Simulation summary

Nb3Mg2O8 in C2/m, monoclinic
functional: MACE-MPA-0 (machine-learned potential)
remark: without LO-TO splitting
ω_max(Γ): 654 cm^-1

PbSnGe2 in Pmc2_1, orthorhombic
functional: PBEsol
remark: without LO-TO splitting
ω_max(Γ): 220 cm^-1